{"formula": "TlAgNpBr6", "sg": "P-31c", "xc": "r2SCAN+rVV10", "energy above hull [meV/atom]": 31, "cohesive energy [eV/atom]": 3.36, "density [g/cm³]": 5.45, "formation energy with spin-orbit coupling [eV/atom]": -1.183}
{"formula": "Ag2SnTe2Se", "sg": "Cmc21", "xc": "r2SCAN+rVV10", "bulk over shear modulus": 3.92, "longitudinal sound speed [km/s]": 3.19, "transverse sound speed [km/s]": 1.39, "mean sound speed [km/s]": 1.57, "Debye temperature [K]": 149, "minimum lattice thermal conductivity [W/(m K)]": 0.34}
{"formula": "chalcopyrite CaGeN₂", "xc": "r2SCAN", "bulk modulus [GPa]": 126}
{"formula": "Ti₆RuPd", "sg": "No. 200", "xc": "MACE-MPA-0 (machine-learned potential)", "lowest optical phonon at the zone centre (negative if imaginary) [cm⁻¹]": 96.58}
{"formula": "Mg₂CdTe₃", "sg": "No. 9", "xc": "r2SCAN+rVV10", "mean electron effective mass [m_e]": 0.19}
{"formula": "Zn₃NbAu₄", "sg": "No. 123", "xc": "PET-MAD-S 1.6 (machine-learned potential)", "elastic constant C44 [GPa]": 60.80, "Poisson's ratio (Hill average)": 0.393, "longitudinal speed of sound in a polycrystal [km/s]": 3.408, "transverse speed of sound in a polycrystal [km/s]": 1.428, "elastic Debye temperature [K]": 190.5}
{"formula": "Ta₅Nb₄Rh", "sg": "No. 123", "xc": "r2SCAN", "bulk modulus [GPa]": 201}
{"formula": "SrB₅O₇F₃", "sg": "No. 36", "xc": "r2SCAN", "largest Pockels coefficient [pm/V]": 1.31, "largest n3r [pm/V]": 4.91, "largest n3r over the permittivity along the field [pm/V]": 0.95}